SrIr2O6 (P-31m) / r²SCAN / bulk over shear modulus 2.57 / longitudinal sound speed 4.63 km/s / transverse sound speed 2.34 km/s / mean sound speed 2.63 km/s / Debye temperature 324 K / minimum lattice thermal conductivity 0.89 W/(m K)
Ti4TaIn3 (I4/mmm) / r²SCAN (remark: metallic, and in good metals electrons carry most of the heat) / bulk over shear modulus 2.35 / longitudinal sound speed 4.82 km/s / transverse sound speed 2.51 km/s / mean sound speed 2.81 km/s / Debye temperature 317 K / minimum lattice thermal conductivity 0.79 W/(m K)